Computed values

DFT-r2SCAN run on cubic SmRh3C in No. 221 (remark: doubtful: the cell isn't fully relaxed) finished: volume of the unit cell (5 atoms) = 73.58 Å³
DFT-PBEsol run on orthorhombic Pb2HfSnO6 in No. 25 finished: unit-cell volume (10 atoms) = 138.7 Å³
r2SCAN+rVV10 run on triclinic Ag12Zn12In11IrSe36 in No. 1 finished: unit cell volume = 1838 Å³, number of formula units Z = 1
N12 run on Cu2Te2S in C2/m finished: unit cell volume (Z = 4) = 440.6 Å³
rVV10 run on UNI in P4/nmm finished: cell volume (6 atoms) = 146.9 Å³, volume per atom = 24.49 Å³
BEEF-vdW run on tetragonal TiCo2Al5 in No. 139 finished: cell volume = 221.1 Å³, number of atoms in the cell = 16
PET-OMat-S (machine-learned potential) run on tetragonal YFeC2 in No. 129 finished: volume of the unit cell (8 atoms) = 91.96 Å³, volume per atom = 11.50 Å³
r2SCAN+U run on Ba2CrOsO6 in P-6m2 finished: unit cell volume (40 atoms) = 542.8 Å³
DFT (LDA) run on rhombohedral CdZn2S2Se in No. 160 finished: volume of the unit cell (hexagonal axes) = 388.2 Å³, number of atoms in the cell = 18
DFT-PBEsol run on orthorhombic Fe4Co3PtNi2 in No. 38 finished: unit cell volume (20 atoms) = 224.9 Å³
r2SCAN+rVV10 run on tetragonal Tl2ZnSnTe4 in No. 121 finished: volume of the unit cell = 504.8 Å³, number of atoms in the cell = 16
DFT-HSE06 run on tetragonal BaCuZn3 in No. 107 finished: unit cell volume (10 atoms) = 220.9 Å³, volume per atom = 22.09 Å³
DFT-PBE run on BiIn2GaO6 in R3 finished: unit cell volume (hexagonal axes) = 400.2 Å³, number of formula units Z = 3
DFT-r2SCAN run on rhombohedral Cd2Al2C in No. 166 finished: conventional cell volume (hexagonal axes) = 234.9 Å³, number of atoms in the cell = 15, volume per atom = 15.66 Å³
MACE-MPA-0 (machine-learned potential) run on hexagonal MnCoGe in No. 194 finished: unit cell volume (Z = 2) = 75.58 Å³
PET-MAD-S 1.6 (machine-learned potential) run on Zr4RuAlC2 in P-6m2 finished: volume of the conventional unit cell = 132.3 Å³, number of atoms in the cell = 8, volume per atom = 16.54 Å³
BEEF-vdW run on tetragonal LuPt3B in No. 99 finished: unit-cell volume = 80.08 Å³, number of formula units Z = 1
GFN1-xTB (tight binding) run on orthorhombic SnGe2C4Si in No. 39 finished: unit cell volume = 391.5 Å³, number of formula units Z = 4, volume per atom = 12.23 Å³
DFT-r2SCAN run on ZrTi2Zn3 in P4/mmm finished: unit cell volume (6 atoms) = 97.62 Å³
PET-OMat-S (machine-learned potential) run on cubic MnTe2 (manganese ditelluride) in No. 227 finished: unit cell volume = 1307 Å³, number of formula units Z = 16, volume per atom = 27.24 Å³
r2SCAN+rVV10 run on La2Bi3RhTe9 in P31m finished: volume of the unit cell = 513.8 Å³, number of atoms in the cell = 15, volume per atom = 34.25 Å³
DFT-HSE06 run on hexagonal ScNb2B6 in No. 191 finished: unit-cell volume = 83.14 Å³, number of formula units Z = 1
DFT-r2SCAN run on tetragonal Ta5Nb4 in No. 139 finished: conventional cell volume = 324.8 Å³, number of formula units Z = 2
optB88-vdW run on orthorhombic HfNb2TaC4 in No. 25 finished: conventional cell volume = 93.30 Å³, number of formula units Z = 1
DFT-r2SCAN run on orthorhombic Ti4MoB2 in No. 65 finished: unit cell volume = 183.0 Å³, number of formula units Z = 2
DFT-r2SCAN run on TiSi2C3 in P3m1 finished: volume of the conventional unit cell (Z = 1) = 67.46 Å³
DFT-r2SCAN run on monoclinic HfTiPd4 in No. 12 finished: volume of the conventional unit cell = 192.2 Å³, number of formula units Z = 2
GAM run on tetragonal Sb2Ga2O4SeS in No. 107 finished: unit cell volume = 343.1 Å³, number of formula units Z = 2
SevenNet-l3i5 (machine-learned potential) run on cubic PdTl2F6 in No. 225 finished: unit cell volume (36 atoms) = 644.9 Å³
r2SCAN+rVV10 run on orthorhombic VOF3 (vanadium oxytrifluoride) in No. 19 finished: volume of the unit cell = 233.4 Å³, number of formula units Z = 4
PET-OMat-S (machine-learned potential) run on AgCo3Al4 in P4/mmm finished: unit cell volume (Z = 1) = 102.7 Å³, volume per atom = 12.84 Å³
DFT-PBE run on hexagonal AuCuSn2 in No. 187 finished: cell volume (8 atoms) = 172.3 Å³